Crystal & Symmetry & Method & Remark & Result \\
\hline
ErCoSi & Pnma & r2SCAN meta-GGA & - & cell volume 194.4 Å³; number of atoms in the cell 12 \\
β-wolfram & - & mBEEF & - & volume of the unit cell (8 atoms) 125.3 Å³; volume per atom 15.66 Å³ \\
FeOCl$_{2}$ & #1 & r2SCAN+U & - & conventional cell volume (16 atoms) 357.4 Å³ \\
calcium carbodiimide & #166 & GGA-PBEsol & - & volume of the conventional unit cell (hexagonal axes, 12 atoms) 171.7 Å³; volume per atom 14.31 Å³ \\
CaMg$_{3}$Pd$_{4}$ & #123 & r2SCAN meta-GGA & - & unit cell volume 136.9 Å³; number of atoms in the cell 8 \\
Cu$_{2}$NiSiO$_{5}$ & #12 & r2SCAN+U & - & cell volume V 404.6 Å³; number of formula units Z 4 \\
TaCoNiGa & #216 & HSE06 hybrid DFT & doubtful: a missing or small moment may come from starting with too little spin, or none & unit cell volume 205.0 Å³; number of formula units Z 4 \\
BaZn$_{4}$O$_{5}$ & #29 & r2SCAN meta-GGA & - & cell volume 1096 Å³; number of formula units Z 8 \\
Ta2W3Sn & Cmmm & GGA-PBEsol & - & volume of the conventional unit cell (Z = 2) 203.1 Å³; volume per atom 16.92 Å³ \\
BaCa$_{2}$F$_{6}$ & #71 & r2SCAN meta-GGA & - & unit cell volume (18 atoms) 278.2 Å³ \\
KMnOCl$_{2}$ & #140 & r2SCAN+U & - & volume of the unit cell (Z = 4) 390.6 Å³ \\
InSeCl$_{7}$ & #1 & rev-vdW-DF2 & - & volume of the unit cell (Z = 2) 501.6 Å³; volume per atom 27.87 Å³ \\
MgTi2Cr & P4/mmm & N12 & - & unit cell volume (4 atoms) 66.05 Å³; volume per atom 16.51 Å³ \\
Cu$_{2}$NiO$_{4}$ & #74 & PW91 & - & unit-cell volume (28 atoms) 284.6 Å³ \\
tantalum(IV) carbide & #189 & TM & - & unit cell volume (Z = 3) 71.88 Å³ \\
2H-YCuO$_{2}$ & - & PET-OMAD-S (machine-learned potential) & - & cell volume V 120.4 Å³; number of formula units Z 2 \\
Al2PAs & R3m & GFN1-xTB (tight binding) & - & unit-cell volume (hexagonal axes) 257.4 Å³; number of formula units Z 3; volume per atom 21.45 Å³ \\
w-boron nitride & - & AM05 & - & volume of the unit cell (4 atoms) 23.48 Å³ \\
Zn$_{3}$CuO$_{4}$ & #221 & HSE06+D3(BJ) & - & cell volume 74.90 Å³; number of atoms in the cell 8 \\
SrZn2 & Fd-3m & GGA-PBEsol & - & volume of the unit cell (Z = 8) 518.2 Å³ \\
VReSe$_{4}$ & #187 & PBE+D3(BJ) & - & unit cell volume (Z = 1) 113.9 Å³ \\
NbWCr4 & Pmma & GGA-PBEsol & - & unit cell volume 157.0 Å³; number of formula units Z 2 \\
double perovskite La2ZnIrO6 & - & r2SCAN meta-GGA & - & unit cell volume (Z = 2) 253.2 Å³ \\
γ′-trinickel aluminide & - & GGA-PBE & - & volume of the conventional unit cell (4 atoms) 45.40 Å³; volume per atom 11.35 Å³ \\